[HSE06 hybrid DFT] intermetallic HfPd6Zn5(010) surface (Cmmm), slab thickness = 12.0 Å (remark: doubtful): average DOS within approximately ±0.2 eV of the Fermi level = 0.415 states/eV per atom
[rVV10] Ca2Ge4AsP3 (Pm), +4.5% shear strain between [010] and [001]: average DOS within approximately ±0.2 eV of the Fermi level = 0.064 states/eV per atom, total energy per atom referenced to zero strain = 6.727 meV atom⁻¹, stress in shear = 2.123 GPa
[r2SCAN meta-GGA] hafnium niobium carbide Hf4NbC4 (I4/m), (001) plane strained biaxially by -3%: average DOS within approximately ±0.2 eV of the Fermi level = 0.415 states/eV per atom, total energy per atom referenced to zero strain = 35.28 meV atom⁻¹, average in-plane stress (σxx + σyy)/2 (tensile > 0) = -14.89 GPa
[HSE06 hybrid DFT] intermetallic RhCu7 (Fm-3m), ε_biax = +2% in the (001) plane, all other strains zero: average DOS within approximately ±0.2 eV of the Fermi level = 0.306 states/eV per atom, total energy per atom referenced to zero strain = 8.693 meV atom⁻¹, average in-plane stress (σxx + σyy)/2 (tensile > 0) = 5.392 GPa
[HSE03] Sc3NiCu2 (P4/mmm): average DOS within approximately ±0.2 eV of the Fermi level = 0.643 states/eV per atom
[r2SCAN meta-GGA] ordered InAs0.4Sb0.6 (R3m): average DOS within approximately ±0.2 eV of the Fermi level = 0.033 states/eV per atom
[r2SCAN meta-GGA] inverse Heusler Fe2CoGe: average DOS within approximately ±0.2 eV of the Fermi level = 0.673 states/eV per atom, Fermi-surface average of vF = 3.664 10⁵ m/s, spin polarization near the Fermi level = -39.79 %, maximum site-projected spin moment = 2.820 μ_B
[r2SCAN-L] Ti3S2Se3Te (P3m1): average DOS within approximately ±0.2 eV of the Fermi level = 0.330 states/eV per atom